crystal	space group	case	functional	surface energy [J/m2]
V5Rh3	P-4m2	(001) surface	DFT (r2SCAN)	2.73